Simulation summary

BaO(001) (rock salt structure)/CoAl(110) interface; r2SCAN+rVV10 (remark: this method failed a lab check: a work of adhesion's change between two substrates); interface separation energy: 0.91 J m⁻²; interfacial work of adhesion (bounded above by 2γ of the metal): 0.91 J m⁻²; contact angle θ: 131 deg
BaMgAs₂ (Fmm2); r2SCAN+rVV10 (remark: has imaginary modes; may be too low, without LO-TO splitting); max. phonon frequency: 372 cm^-1
ScWN₃ (R3c), Sc vacancy; r2SCAN with HSE06 band edges (remark: further charges may be stable); ZPL energy for hole capture by the +2 charge state: 1.57 eV; lattice reorganization energy λ (h⁺ capture, initial q = +2): 0.72 eV; luminescence peak if a centre of charge +2 captures a hole radiatively: 0.85 eV; emission bandwidth at 300 K for hole capture by a center of charge +2: 0.64 eV
C₂₀H₂₀I₂N₈ (P1̄); r2SCAN+rVV10; Vzz(I): 133 ×10²¹ V/m²; electric field gradient asymmetry η at the iodine nucleus: 0.01; abs(CQ) for I: 2219 MHz; highest NQR transition frequency for I: 666 MHz
C₁₀H₂Br₂O₂S₂ (C2/c); r2SCAN+D3(BJ); heat of formation: -0.1 eV/atom
SrAg2SiSe4 (I222); Meep, on r2SCAN with the gap of HSE06; wire grid polarizer contrast ratio at 248 nm: 52.3 dB; TM transmittance of the wire-grid polarizer at 248 nm: 42 %
Rb2NaZrOF5 (I4mm); AM05 (remark: doubtful); reciprocal of the direction-averaged inverse hole effective mass: 4.149 m₀
NaGaGe (P6₃/mmc); HSE06; calculated minimum direct band gap: 0.99 eV; calculated band-gap energy (incl. SOC): 0.62 eV
CaGa₂Al₂ (I4/mmm); r2SCAN; bulk resistivity times mean free path along the axis where the product is largest: 32.7 ×10⁻¹⁶ Ω m²
Li₄TaO₅ (I4/m); r2SCAN; heat of formation: -2.4 eV/atom
VS3O9 (Cc); r2SCAN+U; V/N: 14 A^3/atom
MgZn₆Mn₁₂O₂₄ (P1); r2SCAN+U; E above hull: 77 meV atom⁻¹; mass density: 5.20 g/cm3
Nb₃Mo(PO₄)₆ (R3); r2SCAN+U; O 2p orbital occupancy per atom: 5.0; O 2p-band center vs. VBM (occupied states): -4.64 eV
rhombohedral antimony, (011̄2) slab, Sb termination above Sb; r2SCAN+rVV10; mean in-plane tensile surface stress: -0.5 N/m
Co4Ni (I4/m), (110) surface, ending in Ni over Co and, on the other side, ending in Co over Co, Co and Co; r2SCAN; avg. surface energy γs: 2.79 J m⁻²; directionally averaged mean tensile surface stress f: 1.7 N/m
chalcopyrite BeCN₂ (I4̄2d); r2SCAN; shear modulus G: 308 GPa; Young's modulus E: 706 GPa
CsICl₆ (C2/c); r2SCAN+rVV10; Pugh's ratio B/G: 1.76; longitudinal speed of sound: 2.72 km s⁻¹; vt: 1.54 km s⁻¹; mean sound velocity vm: 1.72 km s⁻¹; Debye temp.: 165 K; minimum lattice thermal conductivity: 0.34 W m⁻¹ K⁻¹
Im-3m Na(100) on I4/mmm TiGa3(001); r2SCAN+rVV10; work of separation per unit area: 0.986 J m⁻²; minimum interfacial distance: 2.86 angstrom; work function difference (Na minus TiGa₃): -1.95 eV
InAlS₃ (P6₁); r2SCAN; E above hull: 0.0 meV atom⁻¹; cohesive energy of the solid: 3.99 eV/atom; mass density: 3.32 g/cm3
CaSF (C2/m); PBEsol (remark: doubtful); reciprocal of the direction-averaged inverse hole effective mass: 3.579 m₀
scandium monotelluride (P6₃/mmc); r2SCAN+rVV10; compression modulus: 71 GPa
Ti₆Bi₂As (P6̄2m), (0001) slab, Ti₃As termination above Ti₃Bi₂; r2SCAN; vacuum work function: 2.8 eV
YIr₃B₂ (P6/mmm); r2SCAN; elastic compliance sum S11 + S12 at 0 K: 2.68 1/TPa; s13(0 K): -1.53 1/TPa; s33(0 K): 4.67 1/TPa
C₉H₁₂N₈ (P1̄); r2SCAN+rVV10; valence-band separation Ev1 − Ev2: 0.01 eV
ZrRu₂Si₃ (I4/mmm); MACE-MPA-0 (machine-learned potential); minimum optical phonon frequency ω_min at the Γ point (imaginary modes negative): 41.12 cm^-1
Ni₅Pt₆In (P2/m); r2SCAN; Vzz(In): -4.97 ×10²¹ V/m²; electric field gradient asymmetry η at the indium nucleus: 0.30; abs(CQ) for In: 92.8 MHz; highest NQR transition frequency for In: 15.4 MHz
IrNi₇Ge₄ (P3̄m1); PBEsol; density of states N(E) averaged over approximately EF ± 0.4 eV: 0.550 states/eV per atom
scheelite-type BaMoO4 (I41/a), -1.5% biaxial strain in the (001) plane; PET-OMat-S (machine-learned potential); strain energy: 2.387 meV atom⁻¹; ⟨σ∥⟩ (tension positive): -1.487 GPa
Ba₃Al₂Sb₄ (C2/m); HSE06; calculated bandgap energy: 0.7 eV
ScPt2Al (P63/mmc); r2SCAN; density of states N(E) averaged over approximately EF ± 0.2 eV: 0.591 states/eV per atom
BaSrTi2N4 (P4mm), holes; r2SCAN+SOC (remark: The undoped crystal's own electrons and holes change the coefficient by 10 μV/K or more up to 10¹⁸ per cm³ at 900 K, and the second set's often at heavier doping and lower temperature too. Those values hang on the gap, and on giving electrons and holes the same relaxation time. r2SCAN usually makes a gap too narrow. HSE06 gives these bands a gap of 1.83 eV); Seebeck coefficient S at T = 300 K and doping concentration 1e+18 cm⁻³: 666 μV/K; Seebeck coefficient S at T = 300 K and doping concentration 1e+19 cm⁻³: 468 μV/K; Seebeck coefficient S at T = 300 K and doping concentration 1e+20 cm⁻³: 278 μV/K; Seebeck coefficient S at T = 300 K and doping concentration 1e+21 cm⁻³: 122 μV/K
CuAu-ordered Ga2SbAs (P-4m2), Sb vacancy; r2SCAN+rVV10 with HSE06 band edges (remark: further charges may be stable); transition level ε(1−/1+) measured from the VBM: 0.03 eV; transition level ε(1−/1+) measured down from the CBM: 0.64 eV